Simulation summary

Q: What does DFT (PBE) give for ordered CdTe₀.₂₅Se₀.₇₅ (space group P4̄3m, no. 215)?
A: The volume of the conventional unit cell (8 atoms) is 251.9 Å³ and the volume per atom is 31.49 Å³.